Simulation summary

r2SCAN predicts that Mg3Ag7Zn2 (I4/mmm) has an interband part of Im ε(ω) at a photon energy of 3 eV of 6.2 and an interband part of Im ε(ω) at a photon energy of 5 eV of 2.9.
r2SCAN predicts that strontium copper germanide (SrCuGe) (Imm2, #44) has an interband part of Im ε(ω) at a photon energy of 3 eV of 12 and an interband part of Im ε(ω) at a photon energy of 5 eV of 6.3.
r2SCAN predicts that palladium zirconium antimonide (Pd2ZrSb) (P6_3/mmc, #194) has an interband part of Im ε(ω) at a photon energy of 3 eV of 16 and an interband part of Im ε(ω) at a photon energy of 5 eV of 8.6.
r2SCAN predicts that the Sm-Au-Al compound SmAuAl (Pnma, #62) has an interband part of Im ε(ω) at a photon energy of 3 eV of 8.7 and an interband part of Im ε(ω) at a photon energy of 5 eV of 8.2.
r2SCAN gives the Sr-Ag-Au-In compound Sr2AgAu3In4 (P-4m2, #115) an interband part of Im ε(ω) at a photon energy of 0.5 eV of 92, an interband part of Im ε(ω) at a photon energy of 0.75 eV of 33, an interband part of Im ε(ω) at a photon energy of 1 eV of 26, an interband part of Im ε(ω) at a photon energy of 1.25 eV of 20, an interband part of Im ε(ω) at a photon energy of 1.5 eV of 18 and an interband part of Im ε(ω) at a photon energy of 2 eV of 16.
r2SCAN predicts that Mg2Rh5PdB2 (P4/mbm) has an interband part of Im ε(ω) at a photon energy of 0.5 eV of 46, an interband part of Im ε(ω) at a photon energy of 0.75 eV of 38, an interband part of Im ε(ω) at a photon energy of 1 eV of 35, an interband part of Im ε(ω) at a photon energy of 1.25 eV of 35, an interband part of Im ε(ω) at a photon energy of 1.5 eV of 30 and an interband part of Im ε(ω) at a photon energy of 2 eV of 23.
r2SCAN predicts that Ba3Ni3Ga8 (Immm) has an interband part of Im ε(ω) at a photon energy of 3 eV of 12 and an interband part of Im ε(ω) at a photon energy of 5 eV of 7.4.
r2SCAN predicts that the Hf-Ru-In compound Hf5Ru4In (P4/mmm, #123) has an interband part of Im ε(ω) at a photon energy of 3 eV of 18 and an interband part of Im ε(ω) at a photon energy of 5 eV of 14.
r2SCAN gives yttrium palladium copper germanide (Y2Pd3CuGe4) (P-4m2, #115) an interband part of Im ε(ω) at a photon energy of 0.5 eV of 54, an interband part of Im ε(ω) at a photon energy of 0.75 eV of 36, an interband part of Im ε(ω) at a photon energy of 1 eV of 26, an interband part of Im ε(ω) at a photon energy of 1.25 eV of 20, an interband part of Im ε(ω) at a photon energy of 1.5 eV of 20 and an interband part of Im ε(ω) at a photon energy of 2 eV of 9.8.
r2SCAN predicts that yttrium platinum copper germanide (Y2Pt3CuGe4) (P-4m2, #115) has an interband part of Im ε(ω) at a photon energy of 3 eV of 11 and an interband part of Im ε(ω) at a photon energy of 5 eV of 7.9.
r2SCAN gives PuRuAsH2 (Cmcm) an interband part of Im ε(ω) at a photon energy of 0.5 eV of 38, an interband part of Im ε(ω) at a photon energy of 0.75 eV of 26, an interband part of Im ε(ω) at a photon energy of 1 eV of 30, an interband part of Im ε(ω) at a photon energy of 1.25 eV of 26, an interband part of Im ε(ω) at a photon energy of 1.5 eV of 18 and an interband part of Im ε(ω) at a photon energy of 2 eV of 15.
r2SCAN predicts that the Nb-Ga compound Nb2Ga3 (Fdd2, #43) has an interband part of Im ε(ω) at a photon energy of 3 eV of 17 and an interband part of Im ε(ω) at a photon energy of 5 eV of 14.
r2SCAN predicts that the Sc-Mg-Zr compound Sc2Mg3Zr (P4/mmm, #123) has an interband part of Im ε(ω) at a photon energy of 3 eV of 8.1 and an interband part of Im ε(ω) at a photon energy of 5 eV of 5.7.
r2SCAN gives the La-Rh-In compound La2Rh2In (Immm, #71) an interband part of Im ε(ω) at a photon energy of 0.5 eV of 54, an interband part of Im ε(ω) at a photon energy of 0.75 eV of 41, an interband part of Im ε(ω) at a photon energy of 1 eV of 28, an interband part of Im ε(ω) at a photon energy of 1.25 eV of 19, an interband part of Im ε(ω) at a photon energy of 1.5 eV of 18 and an interband part of Im ε(ω) at a photon energy of 2 eV of 17.
r2SCAN+rVV10 predicts that calcium lanthanum bismuth nitride (Ca2LaBiN) (P4/mmm, #123) has an interband part of Im ε(ω) at a photon energy of 3 eV of 8.6 and an interband part of Im ε(ω) at a photon energy of 5 eV of 6.5.
r2SCAN predicts that SrCaPd2In4 (Amm2) has an interband part of Im ε(ω) at a photon energy of 0.5 eV of 39, an interband part of Im ε(ω) at a photon energy of 0.75 eV of 33, an interband part of Im ε(ω) at a photon energy of 1 eV of 29, an interband part of Im ε(ω) at a photon energy of 1.25 eV of 28, an interband part of Im ε(ω) at a photon energy of 1.5 eV of 19 and an interband part of Im ε(ω) at a photon energy of 2 eV of 15.
r2SCAN gives yttrium magnesium silicide (YMgSi) (P-62m, #189) an interband part of Im ε(ω) at a photon energy of 0.5 eV of 30, an interband part of Im ε(ω) at a photon energy of 0.75 eV of 29, an interband part of Im ε(ω) at a photon energy of 1 eV of 17, an interband part of Im ε(ω) at a photon energy of 1.25 eV of 18, an interband part of Im ε(ω) at a photon energy of 1.5 eV of 13 and an interband part of Im ε(ω) at a photon energy of 2 eV of 19.
r2SCAN predicts that ZrTiAsP (P-6m2, #187) has an interband part of Im ε(ω) at a photon energy of 0.5 eV of 50, an interband part of Im ε(ω) at a photon energy of 0.75 eV of 43, an interband part of Im ε(ω) at a photon energy of 1 eV of 36, an interband part of Im ε(ω) at a photon energy of 1.25 eV of 28, an interband part of Im ε(ω) at a photon energy of 1.5 eV of 21 and an interband part of Im ε(ω) at a photon energy of 2 eV of 21.
r2SCAN gives La2Zn15Al2 (R-3m) an interband part of Im ε(ω) at a photon energy of 0.5 eV of 52, an interband part of Im ε(ω) at a photon energy of 0.75 eV of 48, an interband part of Im ε(ω) at a photon energy of 1 eV of 45, an interband part of Im ε(ω) at a photon energy of 1.25 eV of 47, an interband part of Im ε(ω) at a photon energy of 1.5 eV of 44 and an interband part of Im ε(ω) at a photon energy of 2 eV of 44.
r2SCAN gives the Sc-Mg-Rh compound ScMgRh (Pnma, #62) an interband part of Im ε(ω) at a photon energy of 3 eV of 13 and an interband part of Im ε(ω) at a photon energy of 5 eV of 6.4.
r2SCAN predicts that Ce2ScB6C3 (P6/mmm) has an interband part of Im ε(ω) at a photon energy of 3 eV of 6.5 and an interband part of Im ε(ω) at a photon energy of 5 eV of 8.5.
r2SCAN gives Hf2GaC (R3m) an interband part of Im ε(ω) at a photon energy of 0.5 eV of 37, an interband part of Im ε(ω) at a photon energy of 0.75 eV of 38, an interband part of Im ε(ω) at a photon energy of 1 eV of 25, an interband part of Im ε(ω) at a photon energy of 1.25 eV of 16, an interband part of Im ε(ω) at a photon energy of 1.5 eV of 18 and an interband part of Im ε(ω) at a photon energy of 2 eV of 15.
r2SCAN predicts that lithium germanide (Li7Ge2) (Cmmm, #65) has an interband part of Im ε(ω) at a photon energy of 0.5 eV of 4.4, an interband part of Im ε(ω) at a photon energy of 0.75 eV of 7.4, an interband part of Im ε(ω) at a photon energy of 1 eV of 14, an interband part of Im ε(ω) at a photon energy of 1.25 eV of 12, an interband part of Im ε(ω) at a photon energy of 1.5 eV of 13 and an interband part of Im ε(ω) at a photon energy of 2 eV of 20.
r2SCAN predicts that Sr4GeP (P4/mmm, #123) has an interband part of Im ε(ω) at a photon energy of 0.5 eV of 3.4, an interband part of Im ε(ω) at a photon energy of 0.75 eV of 0.83, an interband part of Im ε(ω) at a photon energy of 1 eV of 0.49, an interband part of Im ε(ω) at a photon energy of 1.25 eV of 1.1, an interband part of Im ε(ω) at a photon energy of 1.5 eV of 2.4 and an interband part of Im ε(ω) at a photon energy of 2 eV of 5.8.